DFT results

We ran r2SCAN on Sc4HfTiN6 [#12] and found that its width of the energy window where the principal components of Re ε differ in sign is 0.00 eV, its metric chroma (C*) is 20, its lightness index L* is 41, its red–green coordinate a* is 8, its CIELAB yellow-blue coordinate b* is -18 and its minimum plasma frequency over polarization directions is 4.90 eV.
When SbTe2Se6 [#162] is calculated with r²SCAN+rVV10, the width of the energy window where the principal components of Re ε differ in sign is 0.01 eV, the metric chroma (C*) is 4, the lightness index L* is 78, the red–green coordinate a* is -1, the CIELAB yellow-blue coordinate b* is -4 and the minimum plasma frequency over polarization directions is 1.73 eV.
We ran r²SCAN+rVV10 on Cu2ZnGeTe3S [Cm] and found that its width of the energy window where the principal components of Re ε differ in sign is 0.00 eV, its metric chroma (C*) is 4, its lightness index L* is 62, its red–green coordinate a* is -1, its CIELAB yellow-blue coordinate b* is -4 and its flat-surface solar absorptance is 67 %.
We ran r2SCAN on Sc2SnSb [#63] and found that its width of the energy window where the principal components of Re ε differ in sign is 0.00 eV, its metric chroma (C*) is 3, its lightness index L* is 72.3, its red–green coordinate a* is 3, its CIELAB yellow-blue coordinate b* is -1 and its minimum plasma frequency over polarization directions is 2.05 eV.
When Mn2Al [#139] is calculated with r2SCAN, the width of the energy window where the principal components of Re ε differ in sign is 0.00 eV, the metric chroma (C*) is 4, the lightness index L* is 76, the red–green coordinate a* is -1, the CIELAB yellow-blue coordinate b* is 4 and the minimum plasma frequency over polarization directions is 2.81 eV.
When Fe5Co6Ge [Immm] is calculated with r2SCAN, the width of the energy window where the principal components of Re ε differ in sign is 0.00 eV, the metric chroma (C*) is 2, the lightness index L* is 78.7, the red–green coordinate a* is 0.00, the CIELAB yellow-blue coordinate b* is 2 and the minimum plasma frequency over polarization directions is 4.64 eV.
When SrPdGa3 [#63] is calculated with r2SCAN, the width of the energy window where the principal components of Re ε differ in sign is 0.00 eV, the metric chroma (C*) is 11, the lightness index L* is 82, the red–green coordinate a* is -1, the CIELAB yellow-blue coordinate b* is 11 and the minimum plasma frequency over polarization directions is 3.66 eV.